Computed values

Within PBE, As2 Ge2 S1 Te4 (Cm) is found to have a volume of the conventional unit cell of 520.3 Å³, a number of atoms in the cell of 18 and a volume per atom of 28.91 Å³. Within r²SCANh, Ca1 Mn7 O24 Th1 Y7 (P1) is found to have a volume of the conventional unit cell of 467.2 Å³ and a number of formula units Z of 1. Ga2Al4N3P3 (Cm) was studied in PBEsol, where its volume of the conventional unit cell (24 atoms) equals 360.2 Å³ and its volume per atom equals 15.01 Å³. Au (I4/mmm) was studied in EAM (force field), where its volume of the conventional unit cell (2 atoms) equals 33.75 Å³. Within r²SCAN+rVV10, P1 Ta4 Te4 (P4/mcc) is found to have a volume of the conventional unit cell (Z = 2) of 524.9 Å³. As2 Ba1 Na4 (R$\bar{3}$m) was studied in HSE06, where its volume of the conventional unit cell (hexagonal axes) equals 568.0 Å³ and its number of atoms in the cell equals 21. Within PET-OMAD-S (machine-learned potential), I5 Li2 Rb3 (Immm) is found to have a volume of the conventional unit cell of 736.2 Å³ and a number of formula units Z of 2. Within LDA, Al2 As3 In2 Sb1 (Amm2) is found to have a volume of the conventional unit cell of 420.5 Å³, a number of formula units Z of 2 and a volume per atom of 26.28 Å³. CaSc2Au3 (P4/mmm) was studied in r²SCAN+rVV10, where its volume of the conventional unit cell equals 122.1 Å³, its number of formula units Z equals 1 and its volume per atom equals 20.35 Å³. Within r2SCAN, Ag2 Cd1 S3 Si1 Te1 (Cm) is found to have a volume of the conventional unit cell (Z = 2) of 386.6 Å³. Within PET-MAD-S 1.6 (machine-learned potential), Al7 Ca2 Cd1 Ir2 (P2/m) is found to have a volume of the conventional unit cell of 233.7 Å³ and a number of formula units Z of 1. Within r2SCAN, Ca6 S1 Se4 (C2) is found to have a volume of the conventional unit cell of 603.1 Å³, a number of formula units Z of 2 and a volume per atom of 27.42 Å³.